| Crystal | Symmetry | Theory | Result |
|---|---|---|---|
| MnRh4CuAl2 | P4/mmm, #123 | DFT-r2SCAN | conventional cell volume (Z = 1) 105.8 Å³; volume per atom 13.23 Å³ |
| NbZr2TiN4 | Pmm2 | rev-vdW-DF2 | conventional cell volume (8 atoms) 88.06 Å³; volume per atom 11.01 Å³ |
| La8As3PTe4 | R-3m, #166 | r²SCAN+rVV10 | conventional cell volume (hexagonal axes) 1500 Å³; number of atoms in the cell 48 |
| NiAs-type SnCu | P63/mmc | DFT (LDA) | conventional cell volume 70.52 Å³; number of atoms in the cell 4; volume per atom 17.63 Å³ |
| CsBiCdI6 | P312, #149 | r²SCAN+rVV10 | conventional cell volume 442.6 Å³; number of atoms in the cell 9 |
| HfZr2Se6 | P-3m1 | DFT-PBEsol | conventional cell volume (Z = 1) 203.7 Å³ |
| Co3Ag2PdSb6 | R-3, #148 | DFT-PBEsol | conventional cell volume (hexagonal axes, 36 atoms) 681.7 Å³ |
| MgCd2STe2 | P3m1, #156 | PBEsol+SOC | conventional cell volume (Z = 1) 181.3 Å³ |